First-principles data

compound & space group & theory & atomic volume [Å3/atom] \\
\hline
KLi$_{3}$Pa$_{4}$S$_{12}$ & Im-3 & r²SCAN & 24.4 \\